formula  symmetry  system  theory  remark  result
Y6In2CN  P4/mmm  -  HSE06  -  D(E) averaged from about 0.2 eV below to about 0.2 eV above E<sub>F</sub> 0.258 states/eV per atom
monoclinic Sr<sub>2</sub>TaN<sub>3</sub>  C2/c  Ta vacancy  r2SCAN with HSE06 band edges  -  E(3+/1+) - E<sub>VBM</sub> 1.09 eV; E<sub>CBM</sub> - E(3+/1+) 2.42 eV; E(1+/0) - E<sub>VBM</sub> 1.68 eV; E<sub>CBM</sub> - E(1+/0) 1.83 eV; E(0/1−) - E<sub>VBM</sub> 2.55 eV; E<sub>CBM</sub> - E(0/1−) 0.96 eV
rhombohedral Hg<sub>3</sub>Ta<sub>4</sub>O<sub>12</sub>  R3m  -  HSE06  -  calculated E<sub>g</sub> 2.65 eV
CaYCuTe2Se  Cmcm  holes  HSE06 + SOC  -  Seebeck coefficient at 600 K and a carrier concentration of 1e+18 cm⁻³ 482 μV/K; Seebeck coefficient at 600 K and a carrier concentration of 1e+19 cm⁻³ 292 μV/K; Seebeck coefficient at 600 K and a carrier concentration of 1e+20 cm⁻³ 149 μV/K; Seebeck coefficient at 600 K and a carrier concentration of 1e+21 cm⁻³ 57 μV/K
ThMn2B2C  I4/mmm  (112) surface  r²SCAN  -  workfunction 3.67 eV
inverse spinel NiAl<sub>2</sub>O<sub>4</sub>  Imma  -  r2SCAN+U  -  EFG V<sub>zz</sub> (Ni) 6.29 ×10²¹ V/m²; nickel electric field gradient (EFG) asymmetry parameter 0.12; modulus of the nickel nuclear quadrupole coupling e²Qq/h 24.6 MHz; highest Ni NQR frequency 12.3 MHz
monoclinic MnNbO<sub>4</sub>  P2/c  -  HSE06  -  magnitude of the largest Mn magnetic moment within atomic spheres 3.31 μB
cubic CuHf<sub>4</sub>S<sub>8</sub>  F-43m  -  r²SCAN  -  400–700 nm absorption cross section per volume of a sphere in water in the small-particle limit 9.2 μm²/μm³; 700–1350 nm absorption cross section per volume of a sphere in water in the small-particle limit 2.4 μm²/μm³
CaSnF6  Fm-3m  F vacancy, in the growth that favours it most  r2SCAN with HSE06 band edges  -  E<sub>f</sub>(q = +1, E<sub>F</sub> = E<sub>VBM</sub>) -3.25 eV; E<sub>f</sub>(q = 0, E<sub>F</sub> = E<sub>VBM</sub>) 1.88 eV; E<sub>f</sub>(q = -1, E<sub>F</sub> = E<sub>VBM</sub>) 8.12 eV
tetragonal MgZrPd<sub>2</sub>Sb<sub>2</sub>  I-42d  -  r²SCAN  -  Mg-projected mean phonon frequency 206 1/cm; Zr-projected mean phonon frequency 171 1/cm; Pd-projected mean phonon frequency 137 1/cm; Sb-projected mean phonon frequency 136 1/cm
orthorhombic NbNiTe<sub>5</sub>  Cmcm  hole carriers  r2SCAN + SOC  The undoped crystal's own electrons and holes change the coefficient by 10 μV/K or more up to 10²¹ per cm³ at 300 K, up to 10²¹ at 600 K and up to 10²¹ at 900 K, and the second set's often at heavier doping and lower temperature too. Those values, of which some even have their sign reversed, hang on the overlap, and on giving electrons and holes the same relaxation time. r2SCAN can close a real gap. HSE06 gives these bands no gap  Seebeck coefficient at room temperature and a carrier concentration of 1e+18 cm⁻³ 0 μV/K; Seebeck coefficient at room temperature and a carrier concentration of 1e+19 cm⁻³ 0 μV/K; Seebeck coefficient at room temperature and a carrier concentration of 1e+20 cm⁻³ -1 μV/K; Seebeck coefficient at room temperature and a carrier concentration of 1e+21 cm⁻³ -1 μV/K
monoclinic PtRu<sub>2</sub>NiGe<sub>4</sub>  Pm  -  r²SCAN  -  mass density 10.40 g cm⁻³; average distance from each atom to its closest neighbor 2.443 Å; lattice parameter along the a axis 5.633 Å; unit cell dimension b 3.257 Å; c-axis length 6.496 Å; cell angle beta (conventional cell) 90.11 deg
triclinic C<sub>2</sub>H<sub>7</sub>O<sub>2</sub>N<sub>3</sub>  P-1  -  r2SCAN+rVV10  -  elastic stiffness C45 -1.7 GPa; elastic stiffness C46 1.7 GPa; elastic stiffness C56 0.8 GPa
tetragonal Nb<sub>3</sub>Rh<sub>2</sub>Au  P4/mmm  -  r²SCAN  -  shear modulus 75.9 GPa; Young's modulus 204 GPa; negative ratio of transverse to axial strain 0.34; mass density 11.6 g cm⁻³; bulk modulus 218 GPa; universal anisotropy index (5G_V/G<sub>R</sub> + K<sub>V</sub>/K<sub>R</sub> − 6) 1.9
monoclinic CuZnP  C2  -  HSE06  -  calculated E<sub>g</sub> 0.27 eV
rhombohedral ordered Hf<sub>0.5</sub>Ti<sub>0.5</sub>N  R-3m  O replacing N, 1 out of 14  r²SCAN  -  ΔE<sub>sub</sub> -1.41 eV
orthorhombic ZrTa<sub>5</sub>  Cmmm  -  r²SCAN  -  ρλ product along the least favorable axis 7.09 ×10⁻¹⁶ Ω m²
LaAgGa2Al  I-4m2  (100) surface, 8.5 Å film  r²SCAN  -  workfunction 3.78 eV
monoclinic MnSbTe<sub>4</sub>  C2/m  -  r2SCAN+rVV10  -  exfoliation energy 20.6 meV/Å^2; exfoliation energy per atom 101 meV/atom; exfoliation energy relative to a lower-energy bulk stacking 22.4 meV/Å^2; Fermi-level DOS of the isolated layer 0.49 per eV per atom; work function W of the 2D sheet 5.05 eV
rhombohedral BaCo(SeO<sub>4</sub>)<sub>2</sub>  R-3  -  r2SCAN+U  -  magnetization 0.21 T
tetragonal ScZrAg<sub>2</sub>  P4mm  -  r²SCAN  -  N(E<sub>F</sub>) 0.82 per eV per atom
rhombohedral Co<sub>2</sub>IrPd  R-3m  -  r2SCAN + SOC  -  orbital magnetic moment of cobalt with spins along c 0.114 μB; orbital magnetic moment of palladium with spins along c 0.020 μB; cobalt orbital moment m<sub>orb</sub> for S ∥ a 0.092 μB
monoclinic ordered Sb<sub>2</sub>Te<sub>0.5</sub>Se<sub>2.5</sub>  C2/m  -  r2SCAN+rVV10  -  bulk modulus B<sub>0</sub> 35 GPa
hexagonal Y<sub>8</sub>CuAl<sub>3</sub>(10-11) surface  P6<sub>3</sub>mc  outermost layer YAl<sub>2</sub>, subsurface Y  r²SCAN  -  workfunction 3.49 eV
ScAu contact on Ge (111)  -  -  r2SCAN with HSE06 band edges  this method failed its lab check  n-type barrier height 0.19 eV; p-type barrier height 0.47 eV
tetragonal Ba<sub>3</sub>In<sub>2</sub>O<sub>5</sub>Cl<sub>2</sub>  I4/mmm  -  r²SCAN  without LO-TO splitting  maximum zone-center phonon frequency (no LO-TO splitting) 707 1/cm
monoclinic Bi<sub>2</sub>MnSe<sub>4</sub>  C2/m  -  r2SCAN+rVV10  -  bulk modulus B<sub>0</sub> 49 GPa
LiBaP  P63/mmc  (11-20) surface, 4.5 Å film  WC  doubtful: it includes the strain energy of another functional's geometry  surface energy 0.62 J m-2
trigonal MgCu<sub>8</sub>In<sub>3</sub>  P3m1  -  r²SCAN  -  N(E<sub>F</sub>) 0.24 per eV per atom
CsC2O2  C2/m  (111) surface, ending in O over C  r²SCAN  -  surface energy 0.13 J m-2
orthorhombic Ca<sub>5</sub>Se<sub>4</sub>S  Immm  -  r2SCAN+rVV10 and r2SCAN  -  position of the strongest infrared absorption band 197 1/cm; integrated intensity of the strongest infrared absorption band 900 km/mol; IR intensity summed over all modes 3304 km/mol; highest polar LO phonon frequency 302 1/cm
trigonal K<sub>3</sub>NpTi<sub>2</sub>O<sub>8</sub>  P-3m1  -  r2SCAN+U  -  cell volume per atom 16.6 A^3/atom